DFT results

CaPbTi2O5Se (Amm2) / SevenNet-l3i5 (machine-learned potential) / cell volume V (20 atoms): 321.2 Å³
Ru3Ag2Cu2 (I4mm) / optB88-vdW / cell volume V: 202.9 Å³ / number of formula units Z: 2 / volume per atom: 14.49 Å³
orthorhombic Al2W3O12 / revPBE / cell volume V (68 atoms): 1116 Å³
CsGeCl3 (P21/m) / GGA-PBEsol / cell volume V (10 atoms): 326.3 Å³ / volume per atom: 32.63 Å³